MgCdTe2 (space group P4/mmm)
functional: SCAN
cell volume: 108.5 Å³
number of atoms in the cell: 4
volume per atom: 27.12 Å³

TiHf2CN2 (space group I4mm)
functional: r²SCAN
cell volume (12 atoms): 135.4 Å³

monoclinic LiCrBr4 (space group P2/c, #13)
functional: r2SCAN+rVV10
cell volume: 297.8 Å³
number of atoms in the cell: 12
volume per atom: 24.82 Å³

orthorhombic InAlPAs (space group Pmm2, #25)
functional: r²SCAN
cell volume: 290.0 Å³
number of atoms in the cell: 12

tetragonal AlOsO4 (space group I4_1md, #109)
functional: r²SCAN
cell volume (Z = 4): 237.4 Å³

cubic Cu3Sn (space group Pm-3m, #221)
functional: GGA-PBEsol
cell volume (Z = 1): 55.38 Å³

tetragonal CdHgC4N4S4 (space group I-4, #82)
functional: MACE-MPA-0 (machine-learned potential)
remark: doubtful: it relaxed to a cell whose proportions differ from the given one's by over 8%
cell volume: 622.6 Å³
number of formula units Z: 2

tetragonal PbS2 (space group I4/mcm, #140)
functional: PET-MAD-S 1.6 (machine-learned potential)
cell volume (Z = 4): 287.7 Å³

orthorhombic Pt5AuZn2 (space group Pbam, #55)
functional: r²SCAN
cell volume: 241.0 Å³
number of atoms in the cell: 16
volume per atom: 15.06 Å³

Cr2(SO4)3 (space group R-3)
functional: r²SCAN
cell volume (hexagonal axes): 1266 Å³
number of atoms in the cell: 102

tetragonal WPd2 (space group I4/mmm, #139)
functional: GGA-PBEsol
cell volume (Z = 2): 89.03 Å³

rhombohedral CsFeF6 (space group R-3, #148)
functional: r2SCAN+U
cell volume (hexagonal axes): 399.6 Å³
number of formula units Z: 3
volume per atom: 16.65 Å³

tetragonal Co2NbAl (space group P4/mmm, #123)
functional: r²SCAN
cell volume: 52.92 Å³
number of atoms in the cell: 4

Zr3NbC2N2 (space group P-6m2)
functional: r2SCAN-L
cell volume: 96.89 Å³
number of formula units Z: 1

triclinic La2Mo2O9 (space group P1, #1)
functional: r²SCAN
cell volume (Z = 2): 371.3 Å³

Pb2ZnSn3S6 (space group C2/m)
functional: GGA-PBEsol
cell volume (Z = 2): 559.3 Å³
volume per atom: 23.30 Å³

hexagonal LiYbPb (space group P-6m2, #187)
functional: MACE-MPA-0 (machine-learned potential)
cell volume: 237.0 Å³
number of atoms in the cell: 9
volume per atom: 26.33 Å³

tetragonal Ni6SbTe2 (space group I4mm, #107)
functional: r²SCAN
cell volume: 272.5 Å³
number of formula units Z: 2

triclinic C14H18Br2I2N2 (space group P-1, #2)
functional: r²SCAN
cell volume: 493.0 Å³
number of atoms in the cell: 38
volume per atom: 12.97 Å³

MgAl2O4 spinel (space group Fd-3m)
functional: r2SCAN+rVV10
cell volume: 525.8 Å³
number of atoms in the cell: 56

Mn2GaB (space group Pmn21)
functional: SevenNet-l3i5 (machine-learned potential)
cell volume (Z = 2): 87.72 Å³

K2N2F (space group C2/m)
functional: PET-MAD-S 1.6 (machine-learned potential)
cell volume (Z = 2): 182.5 Å³

β-FeB
functional: GGA-PBE
cell volume: 63.60 Å³
number of formula units Z: 4
volume per atom: 7.950 Å³

SnCd3Se4 (space group I-42m)
functional: r²SCAN
cell volume: 497.4 Å³
number of atoms in the cell: 16